First-principles data

compound; symmetry; case; theory; remark; result
MgGa2SiAs4; I-42m; holes in the valence band; r2SCAN + SOC; -; "Seebeck coefficient (1e+18 cm⁻³ doping, 900 K) 663 μV/K; Seebeck coefficient (1e+19 cm⁻³ doping, 900 K) 472 μV/K; Seebeck coefficient (1e+20 cm⁻³ doping, 900 K) 283 μV/K; Seebeck coefficient (1e+21 cm⁻³ doping, 900 K) 131 μV/K"
potassium mercury zinc fluoride (K3HgZn2F9); P-3m1; -; r²SCAN; -; r2SCAN gap without SOC 2.71 eV
RbK2GdNb2O8; P-3m1; -; r²SCAN; -; "mean atoms-in-molecules (AIM) charge on Rb 0.88 e; mean atoms-in-molecules (AIM) charge on K 0.85 e; mean atoms-in-molecules (AIM) charge on Gd 2.22 e; mean atoms-in-molecules (AIM) charge on Nb 2.65 e; mean atoms-in-molecules (AIM) charge on O -1.26 e"
Ti5Te4(100) on top of Cr(110); -; -; r2SCAN+rVV10; -; "work of separation W_sep 1.78 J/m²; shortest interatomic distance across the interface 2.43 Å; work function of Ti5Te4 minus that of Cr -1.09 eV"
gamma′-Fe3NiN; -; -; r²SCAN; -; "μ_Fe 2.57 μB; μ_Ni 0.85 μB; μ_N 0.05 μB"
Sr-Zn-Al compound SrZn2Al5; Immm; -; r²SCAN; -; "lightness (L*) 86; a* coordinate in CIELAB color space -2; CIELAB b* (+ yellow, − blue) -4; C* (CIELAB color) 4"
thallium copper tantalum sulfide (Tl3Cu3Ta2S8); C2; -; r2SCAN+rVV10; -; "mean atoms-in-molecules (AIM) charge on Tl 0.68 e; mean atoms-in-molecules (AIM) charge on Cu 0.46 e; mean atoms-in-molecules (AIM) charge on Ta 1.95 e; mean atoms-in-molecules (AIM) charge on S -0.91 e"
Cd4ZnS5; R3m; neutral Cd vacancy, site 3a at 0 0 0.4, Cd-rich; r²SCAN; -; ΔM_tot 0.0 μB
Nb-V-Ru compound Nb2VRu3; Pmma; -; r²SCAN; -; "ε1 at 633 nm 7.8; ε″(633 nm) 39"
Cu2HgSiTe2Se2; C2; holes in the valence band; r2SCAN + SOC; The undoped crystal's own electrons and holes change the coefficient by 10 μV/K or more up to 10¹⁹ per cm³ at 600 K and up to 10²⁰ at 900 K, and the second set's often at heavier doping and lower temperature too. Those values, of which some even have their sign reversed, hang on the gap, and on giving electrons and holes the same relaxation time. r2SCAN usually makes a gap too narrow. HSE06 gives these bands a gap of 0.76 eV; "Seebeck coefficient (1e+18 cm⁻³ doping, 600 K) -56 μV/K; Seebeck coefficient (1e+19 cm⁻³ doping, 600 K) 279 μV/K; Seebeck coefficient (1e+20 cm⁻³ doping, 600 K) 178 μV/K; Seebeck coefficient (1e+21 cm⁻³ doping, 600 K) 96 μV/K"
Pu2OBr8; Immm; -; r2SCAN+rVV10; -; "E_hull 201 meV per atom; cohesive energy Ec 3.38 eV/atom; D_calc 4.83 g/cm^3; formation energy E_f calculated with spin–orbit coupling (SOC) -1.420 eV/atom"
yttrium copper selenide (YCuSe2); P3m1; -; r²SCAN; -; "elastic constant C11 122 GPa; elastic constant C12 43.5 GPa; elastic constant C13 40.6 GPa; elastic constant C33 119 GPa; elastic constant C44 22.8 GPa; elastic constant C14 7.8 GPa"
Co-Cu-Sn compound CoCuSn4; P4/mmm; -; GGA-PBEsol; -; "wavenumber of the lowest-lying optical phonon at the Brillouin zone centre (negative if imaginary) 64.55 cm⁻¹; 300 K lattice-scattering resistivity in the basal plane 15.84 micro-ohm cm; phonon resistivity ρph parallel to c at T = 300 K 12.99 micro-ohm cm; electron-phonon mass enhancement parameter λ 0.291; electronic MFP λe (T = 300 K) 10.38 nm"
zinc cyanamide (ZnCN2); I-4m2; -; r²SCAN; -; average electron effective mass 0.67 mₑ
Ga2TeS4; I4/m; S vacancy, in the growth that favours it most; r2SCAN+rVV10 with HSE06 band edges; -; defect formation energy at the valence band maximum (q = -4) 11.07 eV
PdAuF6; P-1; -; HSE06; -; calculated minimum direct band gap 2.12 eV